Within DFT (PBEsol), magnesium titanium trioxide (P1̄) is found to have a formation energy per atom of -2.9 eV/atom. In the lab, MgTiO3 (geikielite, R-3) shows a formation enthalpy of -1572.6 kJ/mol (298.15 K).